First-principles data

| crystal | symmetry | functional | volume [Å³/atom] |
|---|---|---|---|
| Ga2Mo4O9 | P-3c1, trigonal | r2SCAN+U | 11.2 |